Crystal & Space group & Functional & Average interband ε₂ between 800 and 2500 nm \\
\hline
SrMnCoP2 & I-4m2 & r²SCAN & 15 \\
Al4NiSr & Pmma, #51 & r²SCAN & 28 \\
Hf2Pt3Rh3 & Pmmm, #47 & r²SCAN & 26 \\
La3PS2 & P-3m1, #164 & r2SCAN+rVV10 & 1.6 \\
La2N2Sb3Y4 & I4/mmm, #139 & r2SCAN+rVV10 & 12 \\
IrMgSn & Pnma, #62 & r²SCAN & 21 \\
Ca5Si4 & C2/m & r²SCAN & 9.1 \\
Ir4RhW5 & P4/mmm, #123 & r²SCAN & 22 \\
B20Ni21Zn2 & I4/mmm, #139 & r²SCAN & 30 \\
Hf6Ir5Ru & P2/m, #10 & r²SCAN & 36 \\
AgGe2Sc2 & P4/mbm, #127 & r²SCAN & 23 \\
CoTeSe2 & C2/m & r²SCAN & 23 \\